Computed values

HSE06 predicts that TcP3 (100) [Pnma] (top layer P, then Tc, from the bulk band edges) has a surface ionization energy of 5.5 eV. r2SCAN+U predicts that the (10-10) surface of SrMnF6 [R-3m] (ending in F over 2 F and SrMn, from the bulk band edges) has a surface ionization energy of 9.8 eV. HSE06 gives defect chalcopyrite manganese gallium sulfide (102) (top layer MnGa2S4, then MnGa2S4, from the bulk band edges) a surface ionization energy of 7.2 eV. r2SCAN+U predicts that CoSb2O4 (100) [P42/m] (top layer SbO2 (out of Sb2O2), then Sb, O, O, 2 Co, O, O, Sb, SbO2, Sb2O2 and O, from the bulk band edges) has a surface ionization energy of 6.5 eV. HSE06 predicts that the (0001) surface plane of CaCO3 (calcium carbonate) [P321] (top layer a half-occupied layer of Ca, then CO3, from the bulk band edges) has a surface ionization energy of 6.7 eV. HSE06 predicts that La3Gd5O12 (011) [I212121] (top layer GdO2, then LaGdO2, from the bulk band edges) has a surface ionization energy of 5.3 eV. Experimentally, SiO2 (amorphous) has a surface ionisation energy of 9.4 eV. r2SCAN predicts that the (001) surface plane of SiO2 (silicon(IV) oxide) [C2/m] (top layer a half-occupied layer of O, then 2 Si, from the bulk band edges) has a surface ionization energy of 9.7 eV. r2SCAN predicts that ordered Mg0.5Cd0.5Se (110) [Pna21] has a surface ionization energy of 6.4 eV. HSE06 gives the (101) surface of Cu2InO4 [I41/a] (ending in O over InO, from the bulk band edges) a surface ionization energy of 7.0 eV. r2SCAN predicts that langasite-type Sr3Al3NbSi2O14 (10-10) (top layer O, then Sr, from the bulk band edges) has a surface ionization energy of 7.1 eV. r2SCAN gives the (201) surface of SrO2 [Pnma] (ending in O over Sr, from the bulk band edges) a surface ionization energy of 3.8 eV. r2SCAN predicts that Sr2YSbO6 (01-12) [R-3] (top layer O, then 2 Sr, from the bulk band edges) has a surface ionization energy of 4.7 eV. r2SCAN gives a sheet of CaMnCl4 [P2/m] (1 layer) a surface ionization energy of 7.0 eV. r2SCAN+U gives 2H-silver iron oxide (11-20) (top layer a half-occupied layer of AgFeO2, then AgFeO2, from the bulk band edges) a surface ionization energy of 5.3 eV. HSE06 gives ZnBe2Te3 (010) [Cc] (top layer ZnBeTe, then Te, from the bulk band edges) a surface ionization energy of 5.6 eV. HSE06 gives the (001) surface of Ca2SiO4 [C2/c] (5.9 Å film) a surface ionization energy of 7.4 eV.